{"compound": "SrMgP3O2N5", "space_group": "P2_1/c", "system": "Pm substituting for Sr (Pm_Sr), in the growth that favours it most", "method": "r²SCAN with HSE06 band edges", "energy of formation for net charge +1 with the electron chemical potential at the VBM [eV]": -2.10, "energy of formation for net charge 0 with the electron chemical potential at the VBM [eV]": 2.26, "energy of formation for net charge -2 with the electron chemical potential at the VBM [eV]": 11.90, "energy of formation for net charge -3 with the electron chemical potential at the VBM [eV]": 17.37}